Computed values

Q: What does r2SCAN give for Ti₆PdAs₂ in No. 189?
A: The shear modulus is 74.4 GPa, the Young's modulus is 191 GPa, the Poisson ratio is 0.28, the density is 6.18 g/cm³, the hydrostatic bulk modulus is 145 GPa and the universal anisotropy index is 0.20.

Q: What does r2SCAN give for Mg₃Ni₃Al₂ in No. 123?
A: The shear modulus is 49 GPa and the Young's modulus is 123 GPa.

Task: estimate the r2SCAN result for In₃AsS₂ in No. 71.
Answer: shear modulus 32.1 GPa, Young's modulus 83.0 GPa, Poisson ratio 0.29, density 5.96 g/cm³, hydrostatic bulk modulus 66.3 GPa and universal anisotropy index 0.15

Task: estimate the r2SCAN result for Ga₃AlSb₄ in No. 121.
Answer: shear modulus 34 GPa and Young's modulus 84 GPa

Task: estimate the r2SCAN result for ScZrAl in No. 129.
Answer: shear modulus 48.4 GPa, Young's modulus 122 GPa, Poisson ratio 0.26, density 4.30 g/cm³, hydrostatic bulk modulus 85.1 GPa and universal anisotropy index 1.1

Q: What does r2SCAN give for Ca₂PdAu in No. 225?
A: The shear modulus is 23.8 GPa, the Young's modulus is 62.7 GPa, the Poisson ratio is 0.32, the density is 7.06 g/cm³, the hydrostatic bulk modulus is 56.7 GPa and the universal anisotropy index is 0.05.

Task: estimate the r2SCAN result for Ba2Au5Zn5 in Amm2.
Answer: shear modulus 22.2 GPa, Young's modulus 60.3 GPa, Poisson ratio 0.36, density 10.4 g/cm³, hydrostatic bulk modulus 69.9 GPa and universal anisotropy index 0.12

Task: estimate the r2SCAN+rVV10 result for AgSb in Cmcm.
Answer: shear modulus 21.2 GPa, Young's modulus 57.9 GPa, Poisson ratio 0.37, density 8.53 g/cm³, hydrostatic bulk modulus 72.2 GPa and universal anisotropy index 2.8

Task: estimate the r2SCAN result for FeBeSi in No. 107.
Answer: shear modulus 189 GPa and Young's modulus 440 GPa

Task: estimate the r2SCAN result for germania in No. 33.
Answer: shear modulus 21.5 GPa, Young's modulus 48.1 GPa, Poisson ratio 0.12, density 3.76 g/cm³, hydrostatic bulk modulus 21.1 GPa and universal anisotropy index 0.86
Measurements on GeO2 (amorphous) find a Young's modulus of 43 GPa. Measurements on GeO2 (amorphous, vitreous) find a Poisson's ratio of 0.197 (298 K). Measurements on GeO2 (phase not stated) find a density of 4.228 g/cm³ (given as specific gravity). Measurements on GeO2 (rutile, P42/mnm) find a shear modulus of 150.9 GPa (293 K, Hill average of single-crystal elastic constants, ultrasonic pulse) and a bulk modulus of 258 GPa (K' assumed 7).

Q: What does r2SCAN+rVV10 give for CsNpSe3 in Pm-3m?
A: The shear modulus is 25.0 GPa, the Young's modulus is 63.3 GPa, the Poisson ratio is 0.27, the density is 6.13 g/cm³, the hydrostatic bulk modulus is 45.6 GPa and the universal anisotropy index is 2.2.

Q: What does r2SCAN give for Ag₂In₂Bi in No. 127?
A: The shear modulus is 9.5 GPa, the Young's modulus is 27.2 GPa, the Poisson ratio is 0.42, the density is 9.28 g/cm³, the hydrostatic bulk modulus is 57.3 GPa and the universal anisotropy index is 1.0.

Q: What does r2SCAN give for MgZn2N2 in P-3m1?
A: The shear modulus is 65.8 GPa, the Young's modulus is 171 GPa, the Poisson ratio is 0.30, the density is 5.60 g/cm³, the hydrostatic bulk modulus is 142 GPa and the universal anisotropy index is 2.1.

Q: What does r2SCAN give for La7Sn3N2 in Cmmm?
A: The shear modulus is 30.1 GPa, the Young's modulus is 77.3 GPa, the Poisson ratio is 0.29, the density is 6.80 g/cm³ and the hydrostatic bulk modulus is 59.6 GPa.

Q: What does r2SCAN+rVV10 give for C₁₂H₁₂Ag₂CoN₈ in No. 114?
A: The shear modulus is 10.6 GPa, the Young's modulus is 27.4 GPa, the Poisson ratio is 0.30, the density is 2.38 g/cm³, the hydrostatic bulk modulus is 22.2 GPa and the universal anisotropy index is 0.56.

Task: estimate the r2SCAN result for Rh4Pd4Zn6Te in P4mm.
Answer: shear modulus 46 GPa and Young's modulus 126 GPa